DFT results

CdAg3 (Cmcm) by PBEsol+D3(BJ) (remark: doubtful: it includes the strain energy of another functional's geometry) -> total-energy difference E − E_Pm-3m 13.33 meV per atom